DFT results

Task: estimate the r2SCAN0 result for alpha-oxygen (O) (biaxially strained by -4.5% in the (100) plane, cell otherwise fixed).
Answer: magnetization M 1.00 μB/atom

Q: What does r2SCAN give for monoclinic Sn₃SrS₄ in Pm, no. 6?
A: The refractive index for light polarized at θ = 18° from z and φ = 180° from x is 3.111, the refractive index for light polarized at θ = 72° from z and φ = 0° from x is 3.319 and the refractive index for light polarized along the b axis is 3.499.